DFT results

formula & symmetry & functional & result \\
\hline
delafossite AgScO2 & R-3m & r²SCAN & shear modulus 40 GPa; elastic modulus 109 GPa \\
tetragonal LiUF$_5$ & I4$_1$/a, no. 88 & r²SCAN+U & shear modulus 43.9 GPa; elastic modulus 112 GPa; Poisson's ratio σ 0.27; ρ 6.28 g/cc; modulus of hydrostatic compression 81.9 GPa; universal anisotropy factor A$_U$ 0.41 \\
Hf2AlSi2 & Immm & r²SCAN & shear modulus 88 GPa; elastic modulus 221 GPa \\
orthorhombic FeO$_2$ & Pbcn, no. 60 & r²SCAN & shear modulus 103 GPa; elastic modulus 264 GPa \\
tetragonal CaCu$_2$Ga$_8$ & I4/mmm, no. 139 & r²SCAN & shear modulus 35 GPa; elastic modulus 92 GPa \\
tetragonal LaMg$_6$Sn$_2$ & P4/mmm, no. 123 & r²SCAN & shear modulus 24.6 GPa; elastic modulus 63.0 GPa; Poisson's ratio σ 0.28; ρ 3.87 g/cc; modulus of hydrostatic compression 47.7 GPa; universal anisotropy factor A$_U$ 0.14 \\
hexagonal perovskite Ba$_3$MgRu$_2$O$_9$ & - & r²SCAN & shear modulus 62 GPa; elastic modulus 158 GPa \\
orthorhombic Ba$_2$Rh$_5$Ge$_4$ & Fmmm, no. 69 & r²SCAN & shear modulus 48.1 GPa; elastic modulus 125 GPa; Poisson's ratio σ 0.30; ρ 8.20 g/cc; modulus of hydrostatic compression 103 GPa; universal anisotropy factor A$_U$ 0.55 \\